We ran r2SCAN meta-GGA on Sr$_2$Ag$_4$Ga$_3$Sn in P-4m2 and found that its resistivity times mean free path along worst axis is 74.2 ×10⁻¹⁶ Ω m².

We ran r2SCAN meta-GGA on RhIr$_5$ in P4/mmm and found that its resistivity times mean free path along worst axis is 4.89 ×10⁻¹⁶ Ω m².